DFT results

[r2SCAN+U+rVV10] CsBiFeCl₆ [No. 5]: density of states effective mass for electrons = 11 m_e, conduction band effective density of states N_c at 300 K = 9.2e+20 cm⁻³, energy of the next same-spin conduction band above the lowest conduction band = 0.15 eV, energy distance to the bottom of the conduction band of opposite spin = 0.43 eV, effective hole mass = 7.8 m_e, hole density-of-states effective mass = 3.9 m_e
[DFT (r2SCAN)] FrTaN₂ [No. 122]: density of states effective mass for electrons = 0.74 m_e, conduction band effective density of states N_c at 300 K = 1.6e+19 cm⁻³, energy offset of the second conduction band from the first = 0.00 eV, effective hole mass = 0.59 m_e, hole density-of-states effective mass = 4.4 m_e, valence band effective density of states N_v at 300 K = 2.3e+20 cm⁻³
[DFT (r2SCAN)] LiNpS₂ [No. 141]: density of states effective mass for electrons = 0.81 m_e, conduction band effective density of states N_c at 300 K = 1.8e+19 cm⁻³, energy of the next same-spin conduction band above the lowest conduction band = 0.00 eV, energy distance to the bottom of the conduction band of opposite spin = 0.52 eV, effective hole mass = 1.6 m_e, hole density-of-states effective mass = 1.1 m_e
[DFT (r2SCAN)] BaSr(SeO4)2 [R-3]: density of states effective mass for electrons = 0.55 m_e, conduction band effective density of states N_c at 300 K = 1e+19 cm⁻³, energy offset of the second conduction band from the first = 1.29 eV, effective hole mass = 5.1 m_e, hole density-of-states effective mass = 7.5 m_e, valence band effective density of states N_v at 300 K = 5.2e+20 cm⁻³
[DFT (r2SCAN)] Ho₂LuN₃ [No. 164]: density of states effective mass for electrons = 0.55 m_e, conduction band effective density of states N_c at 300 K = 1e+19 cm⁻³, energy offset of the second conduction band from the first = 3.61 eV, effective hole mass = 0.47 m_e, hole density-of-states effective mass = 1.1 m_e, valence band effective density of states N_v at 300 K = 2.9e+19 cm⁻³
[DFT (r2SCAN)] CuCrS₂ (copper chromium disulfide) [No. 156]: density of states effective mass for electrons = 4.1 m_e, conduction band effective density of states N_c at 300 K = 2.1e+20 cm⁻³, energy of the next same-spin conduction band above the lowest conduction band = 0.70 eV, effective hole mass = 1.5 m_e, hole density-of-states effective mass = 4.9 m_e, valence band effective density of states N_v at 300 K = 2.7e+20 cm⁻³
[r2SCAN+U+rVV10] WTeBr₉ [No. 11]: density of states effective mass for electrons = 3.9 m_e, conduction band effective density of states N_c at 300 K = 2e+20 cm⁻³, energy of the next same-spin conduction band above the lowest conduction band = 0.00 eV, effective hole mass = 2.3 m_e, hole density-of-states effective mass = 2.2 m_e, valence band effective density of states N_v at 300 K = 8.4e+19 cm⁻³
[r2SCAN+rVV10] kawazulite (Bi₂Te₂Se): density of states effective mass for electrons = 0.13 m_e, conduction band effective density of states N_c at 300 K = 1.2e+18 cm⁻³, energy offset of the second conduction band from the first = 0.67 eV, effective hole mass = 0.25 m_e, hole density-of-states effective mass = 0.23 m_e, valence band effective density of states N_v at 300 K = 2.8e+18 cm⁻³